- SrYPuO6 (P-31c): r2SCAN+U principal EFG component V_zz at the O site 4.97 ×10²¹ V/m², EFG asymmetry (O) 0.02, magnitude of C_Q(O) 3.08 MHz, maximum oxygen nuclear quadrupole resonance (NQR) frequency 0.923 MHz
- F-43m BeTe(110)/Fd-3m Si(110), lattice match 3: r2SCAN+rVV10 work of interfacial separation 1.31 J m⁻², shortest distance across the interface 2.23 angstrom, interface dipole -0.566 eV
- MgMoN2 (P63/mmc): DFT (r2SCAN) Frohlich parameter (hole) 0.28, electron Fröhlich coupling constant 0.46
- Ca3(AsO4)2 (R-3m): DFT (r2SCAN) bulk modulus 104 GPa
- GaN0.969P0.031 (F-43m), configurationally random alloy: hybrid DFT (HSE06) computed band-gap energy (incl. SOC) 2.76 eV, computed bandgap bowing coefficient b 7.99 eV
- sursassite (Mn2Al3Si3O11(OH)3): r2SCAN+U E_form -2.70 eV atom⁻¹
- Ba2In5P5 (Pnma), (100)-oriented surface, Ba-terminated, with Ba and P beneath, from the bulk band edges: hybrid DFT (HSE06) surface IP 2.29 eV
- BaSrMgAs2 (Cmc2_1): r2SCAN+rVV10 root-mean-square displacement of Ba along one axis at 0 K 0.042 angstrom, root-mean-square displacement of Sr along one axis at 0 K 0.044 angstrom, root-mean-square displacement of Mg along one axis at 0 K 0.059 angstrom, root-mean-square displacement of As along one axis at 0 K 0.044 angstrom
- MnFeMoSb2(PO4)6 (R3): r2SCAN+U (remark: the magnetic order is undecided) maximum atomic magnetic moment μ_max 4.39 Bohr magnetons, magnetic polarization J 0.08 T, lowest energy among non-FM spin configurations, referenced to FM -6 meV per magnetic atom
- Y2RuGa3 (R-3m), 99Ru Mössbauer spectroscopy: DFT (r2SCAN) Ru Mössbauer isomer shift with respect to ruthenium metal -0.45 mm/s, electric quadrupole interaction parameter eQV_zz for ruthenium 0.40 mm/s, principal EFG component V_zz at the Ru site 5.17 ×10²¹ V/m², EFG asymmetry (Ru) 0.00
- beta-zirconium(II) iodide: HSE06 + SOC intrinsic electrical conductivity divided by the relaxation time at 600 K 0.023 ×10¹⁸ per Ω m s, intrinsic electrical conductivity divided by the relaxation time at 900 K 0.33 ×10¹⁸ per Ω m s
- Ti4AlCN2 (P63/mmc): DFT (r2SCAN) incompressibility 205 GPa